Within PET-OMAD-S (machine-learned potential), MgZn4S5 (I-4, #82) is found to have a unit-cell volume of 397.1 Å³ and a number of formula units Z of 2.

Within HSE06 hybrid DFT, TaTi4W5 (P4/mmm) is found to have a unit-cell volume (10 atoms) of 160.1 Å³.

Within r2SCAN+rVV10, NaLa3GeTe3 (I4132) is found to have a unit-cell volume (64 atoms) of 2118 Å³.

Within MACE-MPA-0 (machine-learned potential), RbKAg2Te2 (P-3m1, #164) is found to have a unit-cell volume of 208.7 Å³, a number of formula units Z of 1 and a volume per atom of 34.79 Å³.

Within optB86b-vdW, Aurivillius-phase strontium bismuth niobate (Cmc21, #36) is found to have a unit-cell volume (56 atoms) of 771.1 Å³ and a volume per atom of 13.77 Å³.

Cu3ZnMnS5 (R3m) was studied in r2SCAN meta-GGA, where its unit-cell volume (hexagonal axes, Z = 3) equals 551.4 Å³.

Within r2SCAN meta-GGA, Zr5Zn2 (C2/c, #15) is found to have a unit-cell volume (28 atoms) of 574.3 Å³ and a volume per atom of 20.51 Å³.

RuPtCuAl3 (Amm2, #38) was studied in DFT (PBEsol), where its unit-cell volume (Z = 2) equals 165.3 Å³.

Within r2SCAN+rVV10, MgHg3S4 (I-42m, #121) is found to have a unit-cell volume (16 atoms) of 396.0 Å³ and a volume per atom of 24.75 Å³.

Mg2Sc2Au2AgZn (P-4m2) was studied in PET-MAD-S 1.6 (machine-learned potential), where its unit-cell volume (8 atoms) equals 147.8 Å³ and its volume per atom equals 18.47 Å³.

Sr3SnNb8O24 (C2, #5) was studied in r2SCAN meta-GGA, where its unit-cell volume (72 atoms) equals 932.4 Å³.

LaPdAu2 (R3m, #160) was studied in optB88-vdW, where its unit-cell volume (hexagonal axes, Z = 3) equals 268.8 Å³.